DFT results

r2SCAN gives the (001) pyrite-type O2Pb surface (Pa-3, no. 205) (10.8 Å thick film) an E_vac − E_VBM of 7.9 eV. HSE06 predicts that p-type conduction in half-Heusler BiHoNi has a thermopower S with 1e+18 carriers/cm³ at 300 K of 419 μV K⁻¹, a thermopower S with 1e+19 carriers/cm³ at 300 K of 233 μV K⁻¹, a thermopower S with 1e+20 carriers/cm³ at 300 K of 80 μV K⁻¹ and a thermopower S with 1e+21 carriers/cm³ at 300 K of 20 μV K⁻¹. r2SCAN predicts that Ba7Ti2Nb4O21 (R-3m) (at 600 K) has a lattice contribution to the thermal conductivity parallel to a of 2.1 W m-1 K-1, a LTC along the b-axis of 2.1 W m-1 K-1 and a lattice thermal conductivity along the c axis of 1.7 W m-1 K-1. r2SCAN+SOC predicts that conduction electrons in Mg2N2Zn (I4/mmm, no. 139) (remark: The undoped crystal's own electrons and holes change the coefficient by 10 μV/K or more up to 10¹⁸ per cm³ at 600 K and up to 10¹⁹ at 900 K, and the second set's often at heavier doping and lower temperature too. Those values hang on the gap, and on giving electrons and holes the same relaxation time. r2SCAN usually makes a gap too narrow. HSE06 gives these bands a gap of 1.33 eV) has a thermopower S with 1e+18 carriers/cm³ at 300 K of -509 μV K⁻¹, a thermopower S with 1e+19 carriers/cm³ at 300 K of -314 μV K⁻¹, a thermopower S with 1e+20 carriers/cm³ at 300 K of -136 μV K⁻¹ and a thermopower S with 1e+21 carriers/cm³ at 300 K of -38 μV K⁻¹. HSE06 gives the (10-10) surface of SrMg5P4 (P-3m1) (ending in half a plane of SrMg over Mg2P2, from the bulk band edges) a CBM depth below vacuum of 1.6 eV. r2SCAN gives TiMnPt2 (P4/mmm) a N_3d(EF) of Ti in states/(eV·Ti atom) of 1.52, a N_3d(EF) of Mn in states/(eV·Mn atom) of 0.74 and a N_5d(EF) of Pt in states/(eV·Pt atom) of 0.19. r2SCAN+rVV10 with HSE06 band edges predicts that orthorhombic MgTe2O5(110) deposited on hexagonal InN(11-20), fit 2 has a hole barrier from MgTe2O5 into InN of 0.420 eV and an electron barrier from InN into MgTe2O5 of 3.01 eV. r2SCAN+U predicts that ordered Sr0.5Ca1.5MnO4 (P4mm, no. 99) has an average electron effective mass of 0.43 m₀.